Crystal, Space group, Functional, Remark, Result
CaMg3C8, Immm, r²SCAN, -, volume of the conventional unit cell (Z = 2) 334.2 Å³
Zr4N2SbS, "P-6m2, #187", TM, -, volume of the conventional unit cell (Z = 1) 127.9 Å³; volume per atom 15.98 Å³
SrCaTiZrO6, F-43m, PBEsol, -, volume of the conventional unit cell (40 atoms) 508.9 Å³; volume per atom 12.72 Å³
V2HfCN2, "I4/mmm, #139", PET-OMat-S (machine-learned potential), -, conventional cell volume (12 atoms) 122.1 Å³
Ga2AlN3, "P3m1, #156", LDA, -, volume of the unit cell (6 atoms) 65.25 Å³
FeIr3, Pm-3m, PBEsol, not the ground state; doubtful, volume of the unit cell (Z = 1) 52.58 Å³; volume per atom 13.14 Å³
hexagonal dinickel phosphide, -, vdW-DF2, -, volume of the unit cell (9 atoms) 110.9 Å³
AgCu2Al, Ama2, PBEsol, -, conventional cell volume (16 atoms) 215.5 Å³
Gd2YN3, "P-3m1, #164", r²SCAN, -, cell volume V 90.90 Å³; number of atoms in the cell 6
BaSrGaAl, "Amm2, #38", r²SCAN, -, cell volume V 279.8 Å³; number of formula units Z 2
Pb2IrBiO6, "R-3, #148", MACE-MPA-0 (machine-learned potential), -, "cell volume V (hexagonal axes, 30 atoms) 450.4 Å³; volume per atom 15.01 Å³"
RhRu7, "Fm-3m, #225", PBEsol, -, volume of the unit cell (32 atoms) 427.7 Å³